PET-MAD-S 1.6 (machine-learned potential) predicts that In3Ga2AlP4Sb2 (space group Cm) has a cell volume V (Z = 2) of 619.5 Å³.
r²SCAN gives cubic Ag3Co4Si4 (space group #217) a unit cell volume of 319.3 Å³ and a number of atoms in the cell of 22.
r²SCAN+rVV10 predicts that tetragonal Cu16Cd8Sn7MoTe32 (space group #121) has a unit cell volume of 3780 Å³, a number of atoms in the cell of 128 and a volume per atom of 29.53 Å³.
SevenNet-0 (machine-learned potential) predicts that trigonal MgLaPt2Zn2 (space group #164) has a conventional cell volume of 117.1 Å³ and a number of formula units Z of 1.
PBEsol gives tetragonal Hf4Mo (space group #87) a cell volume of 201.0 Å³, a number of atoms in the cell of 10 and a volume per atom of 20.10 Å³.
r²SCAN gives rhombohedral CaSn2Bi2 (space group #166) a unit cell volume (hexagonal axes) of 489.3 Å³ and a number of formula units Z of 3.
rigid-ion Morse (force field) gives cubic BaSrTi2O6 (space group #225) a cell volume V of 498.5 Å³ and a number of atoms in the cell of 40.
PBE predicts that orthorhombic SnF4 (space group #22) has a conventional cell volume (80 atoms) of 1832 Å³.
RPBE predicts that rhombohedral BeCd3S3Se (space group #160) has a unit-cell volume (hexagonal axes) of 597.5 Å³ and a number of formula units Z of 3.
r²SCAN+D4 predicts that hexagonal W7MoSe16 (space group #187) has a volume of the conventional unit cell (24 atoms) of 500.9 Å³.
SevenNet-0 (machine-learned potential) gives tetragonal Pb2NbTiO6 (space group #123) a unit cell volume (10 atoms) of 132.7 Å³.
r²SCAN+rVV10 gives Mg3TiSe5 (space group P21/m) a unit cell volume of 384.5 Å³ and a number of formula units Z of 2.
PBE gives TiPtSi2 (space group Pmn21) a unit cell volume of 116.9 Å³ and a number of atoms in the cell of 8.
r²SCAN gives tetragonal ScMnGe (space group #139) (remark: doubtful) a cell volume of 214.2 Å³, a number of atoms in the cell of 12 and a volume per atom of 17.85 Å³.
r²SCAN+rVV10 gives monoclinic LaBi3Te6 (space group #11) a cell volume V of 712.4 Å³, a number of atoms in the cell of 20 and a volume per atom of 35.62 Å³.
PBEsol gives orthorhombic RuP4 (space group #20) a volume of the conventional unit cell of 304.6 Å³ and a number of atoms in the cell of 20.